Mg5YCa4 (P4/mmm) by r²SCAN => Ca 3d partial density of states at the Fermi level per eV per Ca atom 0.79, Y 4d partial density of states at the Fermi level per eV per Y atom 1.19
TaV4Ni (Cmmm) by PET-OMat-S (machine-learned potential) => volume per atom 13.8 Å³/atom
AlAgZr (P63/mmc), (11-20) surface plane, t_film = 9.1 Å by r²SCAN+rVV10 => D(E) averaged from about 0.2 eV below to about 0.2 eV above EF 0.967 states/eV per atom
AlSi29C29N (P31m) by derived from HSE06, and from the study of doping limits (r²SCAN, against HSE06's band edges) => Fermi energy range ΔEF between the two doping limits 0.46 eV
RbAsP2O7 (C2) by HSE06, on the structure from r²SCAN => ion-clamped dielectric constant from the HSE06 hybrid functional 2.46
NiMg4Sb (Immm) by r²SCAN => density of states at the Fermi energy including spin-orbit interaction 0.42 per eV per atom
Bi2O2(TeO3) (Aem2), (120) surface, ending in Te over BiO, from the bulk band edges by HSE06 => surface IP 5.64 eV
Ga2PdSc2 (P4/mbm) by r²SCAN => reflectance at 450 nm 46 %, reflectance at 550 nm 53 %, reflectance at 633 nm 48 %, reflectance at 650 nm 48 %
alpha1-Cr2P2O7 by HSE06 => calculated minimum vertical gap between the valence and conduction bands 4.20 eV
Na2Y(CO3)2(OH) (C2/c) by r²SCAN+rVV10 => electron effective mass me* at 9° from c 1.3 m_0, electron eff. mass (9° off the (100) normal) 2.3 m_0, electron effective mass me* along the b direction 3.6 m_0
Cu2Au2O3 (I41/amd) by r²SCAN+rVV10 => bulk modulus K 144 GPa
AuAgO2 (P21/c) by r²SCAN => valence-band separation Ev1 − Ev2 0.43 eV
Hg4Be2TeSe5 (Cm), -1.5% equibiaxial strain in (001) by PBE0 => calculated smallest direct gap 1.713 eV
TaLa6O12 (R-3), neutral La-site vacancy, 38-site supercell by r²SCAN => mean outward displacement of first-shell atoms from the defect site 0.296 Å, largest host-atom relaxation distance 0.529 Å
Zr3Si (Pnma) by r²SCAN => DOS at the Fermi level 0.83 per eV per atom
diamond-cubic Si, diffusion of interstitial B, +1 charge state by HSE06 => ΔEm for three-dimensional migration 0.74 eV
NiCo3Zr2 (R-3m) by r²SCAN+SOC => magnetic anisotropy constant K -0.95 MJ/m³, magneto-crystalline anisotropy energy E_MCA -0.17 meV per magnetic atom, spin magnetization μ₀M 0.46 T
ReCdF6 (R-3) by r²SCAN => size of the spin moment per rhenium atom with spin-orbit interaction included 1.46 Bohr magnetons
Cr3Sb (Pm-3n) by r²SCAN => volume per atom 17.1 Å³/atom
Ga2Br2Cl (P-1) by r²SCAN+rVV10 shifted to the HSE06 gap => refractive index in the long-wavelength limit 2.20, ε∞ 4.86, 589 nm refractive index 2.40, zero-frequency electronic birefringence Δn(0) 0.257, 589 nm birefringence 0.548, direct optical absorption onset E_onset at 1 μm⁻¹ 2.64 eV
MnCe2N3 (Immm), (110) surface plane by r²SCAN+rVV10 => WF 2.92 eV
ZrHfCSe (P-6m2) by PBEsol => lowest optical phonon frequency at Γ (imaginary shown as negative) 82.86 cm^-1, phonon-limited in-plane resistivity ρab at 300 K 11.81 micro-ohm cm, phonon-induced electrical resistivity in the c direction at 300 K 19.78 micro-ohm cm, λe-ph 0.118, electron MFP at 300 K 26.00 nm
Cd5Te4Se (P3m1) by r²SCAN+rVV10 shifted to the HSE06 gap => refractive index in the long-wavelength limit 2.63, ε∞ 6.94, 589 nm refractive index 2.89, zero-frequency electronic birefringence Δn(0) 0.032, 589 nm birefringence 0.012, direct optical absorption onset E_onset at 1 μm⁻¹ 1.38 eV
GaNiFe2N (P4/mmm) by r²SCAN => single-crystal elastic constant C11 344 GPa, single-crystal elastic constant C12 78.3 GPa, single-crystal elastic constant C13 103 GPa, single-crystal elastic constant C33 351 GPa, single-crystal elastic constant C44 77.2 GPa, single-crystal elastic constant C66 73.0 GPa